First-principles data

Formula, Symmetry, Method, Spectral weight of the quasiparticle peak at the VBM, Quasiparticle residue at the bottom of the conduction band
SnZnCu₂Te₃Se, "Cm, monoclinic", GW (G0W0@HSE06), 0.74, 0.76